Simulation summary

The (100) surface of K2S3 (Cmc21) (14.3 Å film) was studied in DFT-PBEsol, where its surface electron affinity equals 3.48 eV.